Calculated properties

crystal  space group  method  remark  result
K2NiF4-type C2S  No. 139  rMS-RPBEl  -  volume of the unit cell 154.5 Å³; number of atoms in the cell 14
TiW  No. 123  DFT (r2SCAN)  -  unit cell volume 33.00 Å³; number of formula units Z 1
Zn2SSe  P3m1  DFT (LDA)  -  unit-cell volume (4 atoms) 82.56 Å³
MgHgSe2  No. 160  DFT (PBE)  -  volume of the conventional unit cell (hexagonal axes) 345.3 Å³; number of formula units Z 3
monoclinic Sr2CaWO6  -  revTPSS  -  cell volume V (Z = 2) 278.6 Å³
ordered Mg0.75Hg0.25Se  No. 215  PET-OMat-S+D3(BJ) (machine-learned potential)  -  unit cell volume 213.7 Å³; number of atoms in the cell 8
V12FeGe3  Pmmm  DFT (r2SCAN)  -  unit cell volume (16 atoms) 209.1 Å³
RbSc4Zr3N8  C2/m  DFT (r2SCAN)  -  unit-cell volume (96 atoms) 1220 Å³
B4PAs2Sb  No. 25  DFT (r2SCAN)  -  unit-cell volume 113.5 Å³; number of atoms in the cell 8
ZnHfO3  No. 161  DFT (PBEsol)  doubtful: two programs disagree under PBEsol  unit cell volume (hexagonal axes) 345.1 Å³; number of formula units Z 6
Cs2CaH4  No. 139  DFT (r2SCAN)  -  unit cell volume 327.2 Å³; number of formula units Z 2
CuCdC2O6  No. 148  DFT (PBE)  -  unit cell volume (hexagonal axes) 324.7 Å³; number of atoms in the cell 30